DFT results

r²SCAN run on cesium titanium tin oxide Cs₂TiSnO₄ [Pmmn, #59] finished: modulus of the titanium nuclear quadrupole coupling e²Qq/h = 23.6 MHz, highest nuclear quadrupole resonance frequency of titanium = 5.02 MHz, main component V_zz of the EFG tensor at Sn = -26.5 ×10²¹ V/m², EFG asymmetry parameter η at the Sn site = 0.78
r2SCAN+U run on CaMnTi₈(PO₄)₁₂ [R-3, #148] finished: modulus of the manganese nuclear quadrupole coupling e²Qq/h = 38.0 MHz, highest nuclear quadrupole resonance frequency of manganese = 11.4 MHz
r²SCAN run on Cu6AlO8Cl [R-3m] finished: modulus of the chlorine nuclear quadrupole coupling e²Qq/h = 1.19 MHz, highest nuclear quadrupole resonance frequency of chlorine = 0.597 MHz
r²SCAN run on Sr4MgZn [P4/mmm] finished: modulus of the zinc nuclear quadrupole coupling e²Qq/h = 1.31 MHz, highest nuclear quadrupole resonance frequency of zinc = 0.393 MHz
r2SCAN+U run on nickel ruthenium fluoride NiRuF₆ [R-3, #148] finished: modulus of the ruthenium nuclear quadrupole coupling e²Qq/h = 272 MHz, highest nuclear quadrupole resonance frequency of ruthenium = 81.6 MHz, main component V_zz of the EFG tensor at F = 15.7 ×10²¹ V/m², EFG asymmetry parameter η at the F site = 0.08
r2SCAN+rVV10 run on cesium silver bismuth sulfide CsAg₂BiS₃ [P2₁/c, #14] finished: modulus of the bismuth nuclear quadrupole coupling e²Qq/h = 49.0 MHz, highest nuclear quadrupole resonance frequency of bismuth = 7.89 MHz
r2SCAN+rVV10 run on BAsSe₄ [I-4, #82] finished: modulus of the arsenic nuclear quadrupole coupling e²Qq/h = 3.60 MHz, highest nuclear quadrupole resonance frequency of arsenic = 1.80 MHz, main component V_zz of the EFG tensor at Se = 46.7 ×10²¹ V/m², EFG asymmetry parameter η at the Se site = 0.90
r²SCAN run on intermetallic Pd₂PtGa [P4/mmm, #123] finished: modulus of the gallium nuclear quadrupole coupling e²Qq/h = 3.00 MHz, highest nuclear quadrupole resonance frequency of gallium = 1.50 MHz
r²SCAN run on intermetallic CuAu₃Zn [C2/c, #15] finished: modulus of the zinc nuclear quadrupole coupling e²Qq/h = 4.04 MHz, highest nuclear quadrupole resonance frequency of zinc = 1.14 MHz
r²SCAN run on intermetallic Hf₂Pd₆Au [C2/m, #12] finished: modulus of the hafnium nuclear quadrupole coupling e²Qq/h = 333 MHz
r2SCAN+rVV10 run on CsKHI3 [Cmcm] finished: modulus of the potassium nuclear quadrupole coupling e²Qq/h = 3.49 MHz, highest nuclear quadrupole resonance frequency of potassium = 1.76 MHz, main component V_zz of the EFG tensor at H = 0.39 ×10²¹ V/m², EFG asymmetry parameter η at the H site = 0.06, modulus of the hydrogen nuclear quadrupole coupling e²Qq/h = 0.027 MHz, highest nuclear quadrupole resonance frequency of hydrogen = 0.020 MHz
r²SCAN run on Sr2NiZn4Ga3 [P-4m2] finished: modulus of the nickel nuclear quadrupole coupling e²Qq/h = 5.74 MHz, highest nuclear quadrupole resonance frequency of nickel = 2.87 MHz